Formula	Method	Remark	Result
skutterudite IrAs3(100)/cubic NaBr(100)	r2SCAN+rVV10 with HSE06 band edges	-	valence band offset of IrAs3 with respect to NaBr 2.28 eV; conduction band offset of IrAs3 with respect to NaBr -2.33 eV
rhombohedral CdCN2(01-12)/cubic CdS(110)	r2SCAN+rVV10 with HSE06 band edges	-	valence band offset of CdCN2 with respect to CdS 0.647 eV; conduction band offset of CdCN2 with respect to CdS 2.13 eV
P21/c Ba3As14(010) on I-42d AgInS2(110)	r2SCAN+rVV10 with HSE06 band edges	-	valence band offset of Ba3As14 with respect to AgInS2 0.328 eV; conduction band offset of Ba3As14 with respect to AgInS2 0.632 eV
orthorhombic FeP2(010)/cubic PbS(111)	r2SCAN+rVV10 with HSE06 band edges	-	valence band offset of FeP2 with respect to PbS -1.27 eV; conduction band offset of FeP2 with respect to PbS -0.0998 eV
orthorhombic MgSiN2(100)/α-BiTaO4(110)	r2SCAN+rVV10 with HSE06 band edges	-	valence band offset of MgSiN2 with respect to BiTaO4 1.65 eV; conduction band offset of MgSiN2 with respect to BiTaO4 3.03 eV
R3m BaTiO3(11-20) on Fddd Sc2Se3(001)	r2SCAN+rVV10 with HSE06 band edges	-	valence band offset of BaTiO3 with respect to Sc2Se3 -2.25 eV; conduction band offset of BaTiO3 with respect to Sc2Se3 0.17 eV
tetragonal CuAlSe2(110)/tetragonal CuInS2(110), fit 2	HSE06	-	valence band offset of CuAlSe2 with respect to CuInS2 0.05 eV
tetragonal Na2HgO2(001)/chalcopyrite AgInTe2(001)	r2SCAN+rVV10 with HSE06 band edges	-	valence band offset of Na2HgO2 with respect to AgInTe2 0.32 eV; conduction band offset of Na2HgO2 with respect to AgInTe2 2.31 eV
Fm-3m LaP(100) on P42/mnm SnO2(100)	r2SCAN+rVV10 with HSE06 band edges	-	valence band offset of LaP with respect to SnO2 3.47 eV; conduction band offset of LaP with respect to SnO2 0.696 eV
cubic CdS(111)A/rhombohedral RbHoSe2(0001)	r2SCAN+rVV10 with HSE06 band edges	4f levels left out	valence band offset of CdS with respect to RbHoSe2 -0.557 eV; conduction band offset of CdS with respect to RbHoSe2 -1.01 eV
cubic AlAs(110)/orthorhombic ScAlN2(110) [wurtzite (10-10)]	r2SCAN+rVV10 with HSE06 band edges	-	valence band offset of AlAs with respect to ScAlN2 1.48 eV; conduction band offset of AlAs with respect to ScAlN2 -0.748 eV
F-43m AlAs(110) on Fm-3m HfO2(110)	r2SCAN+rVV10 with HSE06 band edges	-	valence band offset of AlAs with respect to HfO2 3.18 eV; conduction band offset of AlAs with respect to HfO2 -0.27 eV
rhombohedral Al2O3(0001)/tetragonal PtS(112), fit 2	r2SCAN+rVV10 with HSE06 band edges	-	valence band offset of Al2O3 with respect to PtS -1.63 eV; conduction band offset of Al2O3 with respect to PtS 5.00 eV
ferroelectric orthorhombic HfO2(100)/cubic BaTe(100)	r2SCAN+rVV10 with HSE06 band edges	-	valence band offset of HfO2 with respect to BaTe -3.18 eV; conduction band offset of HfO2 with respect to BaTe 0.817 eV
monoclinic As2Te3(001)/α-CdP2(100)	r2SCAN+rVV10 with HSE06 band edges	-	valence band offset of As2Te3 with respect to CdP2 0.25 eV; conduction band offset of As2Te3 with respect to CdP2 -1.20 eV
cubic Ca3SnO(100)/tetragonal Sr4As2O(001)	r2SCAN+rVV10 with HSE06 band edges	-	valence band offset of Ca3SnO with respect to Sr4As2O 2.36 eV; conduction band offset of Ca3SnO with respect to Sr4As2O 0.853 eV